DFT results

Task: estimate the r²SCAN result for Sc5As4S in Immm, no. 71.
Answer: highest phonon energy ħω_max 36 meV

Q: What does r²SCAN give for ScHfB4 in P6/mmm, no. 191?
A: The highest phonon energy ħω_max is 100 meV.

Q: What does PBEsol on HSE06 bands give for free holes in pyrite-type SnO2 in Pa-3, no. 205 (remark: At their thermal speed the carriers would travel less than 0.5 nm between collisions, so transport in bands, which the calculation assumes, doesn't hold)?
A: The highest phonon energy ħω_max is 85 meV.

Q: What does r²SCAN give for Y2Mg2Ru in I4/mmm, no. 139?
A: The highest phonon energy ħω_max is 30 meV.

Task: estimate the PBEsol + SOC result for ThSe in Fm-3m, no. 225.
Answer: highest phonon energy ħω_max 25 meV

Task: estimate the PBEsol + SOC result for HfRuPtZn in F-43m, no. 216.
Answer: highest phonon energy ħω_max 27 meV

Q: What does r²SCAN give for Y2B3C2 in Cmmm, no. 65?
A: The highest phonon energy ħω_max is 200 meV.

Task: estimate the r²SCAN result for BaPtIn2 in Cmcm, no. 63.
Answer: highest phonon energy ħω_max 19 meV

Q: What does PBEsol + SOC give for Zr6Bi2P in P-62m?
A: The highest phonon energy ħω_max is 52 meV.

Task: estimate the r²SCAN result for Mg2IrAg2 in I4/mmm, no. 139.
Answer: highest phonon energy ħω_max 41 meV

Q: What does r²SCAN give for SrRh4As2 in P4_2/mnm, no. 136?
A: The highest phonon energy ħω_max is 30 meV.

Q: What does r²SCAN give for MgTa3Ru4 in I4/mmm, no. 139?
A: The highest phonon energy ħω_max is 42 meV.

Q: What does r²SCAN give for Ca5Pd6Ge6 in Im-3m?
A: The highest phonon energy ħω_max is 31 meV.

Task: estimate the r²SCAN result for Y3RhIn5 in P-62m, no. 189.
Answer: highest phonon energy ħω_max 23 meV

Task: estimate the PBEsol + SOC result for Hf3Cu4Ge2 in P-62m, no. 189.
Answer: highest phonon energy ħω_max 33 meV

Q: What does PBEsol + SOC give for HfZrC2 in R-3m, no. 166?
A: The highest phonon energy ħω_max is 84 meV.

Q: What does r²SCAN give for ErNiIn in P-62m, no. 189?
A: The highest phonon energy ħω_max is 27 meV.

Q: What does r²SCAN give for La2Cu2In in P4/mbm, no. 127?
A: The highest phonon energy ħω_max is 20 meV.

Task: estimate the r²SCAN result for Pt2Te3 in R-3m, no. 166.
Answer: highest phonon energy ħω_max 22 meV

Q: What does r²SCAN give for LaRh2Ga2 in P4/nmm?
A: The highest phonon energy ħω_max is 30 meV.